Computed values

a PtTeSe/PtS2 heterobilayer was studied in r2SCAN+rVV10 with HSE06 band edges (remark: this method failed a lab check: barrier for holes), where its hole barrier from the lower sheet into the upper equals -1.25 eV. a HfSSe/In2Se3-tet heterobilayer was studied in r2SCAN+rVV10 with HSE06 band edges (remark: this method failed a lab check: barrier for holes), where its hole barrier from the lower sheet into the upper equals 0.668 eV. Within r2SCAN+rVV10 with HSE06 band edges, ZrS3 on ZrNCl (remark: this method failed a lab check: barrier for holes) is found to have a hole barrier from the lower sheet into the upper of -0.777 eV. Within r2SCAN+rVV10 with HSE06 band edges, a Mg(OH)2/SiH heterobilayer (remark: this method failed a lab check: barrier for holes) is found to have a hole barrier from the lower sheet into the upper of 0.0324 eV. MoSTe on Mo0.25W0.75Se2 was studied in r2SCAN+rVV10 with HSE06 band edges (remark: this method failed a lab check: barrier for holes), where its hole barrier from the lower sheet into the upper equals -0.520 eV. an InSe/MoSeTe heterobilayer was studied in r2SCAN+rVV10 with HSE06 band edges (remark: this method failed a lab check: barrier for holes), where its hole barrier from the lower sheet into the upper equals 1.414 eV. PtTe2 on WTeS was studied in r2SCAN+rVV10 with HSE06 band edges (remark: this method failed a lab check: barrier for holes), where its hole barrier from the lower sheet into the upper equals -1.355 eV. a phosphorene/GeI2 heterobilayer was studied in r2SCAN+rVV10 with HSE06 band edges (remark: this method failed a lab check: barrier for holes), where its hole barrier from the lower sheet into the upper equals -0.885 eV. Within r2SCAN+rVV10 with HSE06 band edges, a MoxW1−xS2 (x = 0.25)/SiH heterobilayer (remark: this method failed a lab check: barrier for holes) is found to have a hole barrier from the lower sheet into the upper of 0.424 eV. a PtO2/MgAl2S4 heterobilayer was studied in r2SCAN+rVV10 with HSE06 band edges (remark: this method failed a lab check: barrier for holes), where its hole barrier from the lower sheet into the upper equals 2.24 eV. Within r2SCAN+rVV10 with HSE06 band edges, a SnS2/arsenene heterobilayer (remark: this method failed a lab check: barrier for holes) is found to have a hole barrier from the lower sheet into the upper of 1.71 eV. Within r2SCAN+rVV10 with HSE06 band edges, a HfS3/SnS heterobilayer (remark: this method failed a lab check: barrier for holes) is found to have a hole barrier from the lower sheet into the upper of 1.371 eV.